Calculated properties

monoclinic CaLi$_{2}$GeCl$_{6}$ (C2/c, no. 15) by r2SCAN+rVV10 -> electric field gradient (EFG) V$_{zz}$ at lithium nuclei -0.045 ×10²¹ V/m², (V$_{xx}$ − V$_{yy}$)/V$_{zz}$ at the Li site 0.08, Li quadrupolar coupling constant C$_{Q}$ (absolute value) 0.043 MHz, highest pure quadrupole resonance frequency of lithium 0.022 MHz, electric field gradient (EFG) V$_{zz}$ at calcium nuclei 0.67 ×10²¹ V/m², (V$_{xx}$ − V$_{yy}$)/V$_{zz}$ at the Ca site 0.05
rhombohedral Sn$_{2}$ZnAu (R3m, no. 160) by DFT (r2SCAN) -> ⟨q$_{Bader}$⟩(Au) -0.90 e, ⟨q$_{Bader}$⟩(Zn) 0.22 e, ⟨q$_{Bader}$⟩(Sn) 0.34 e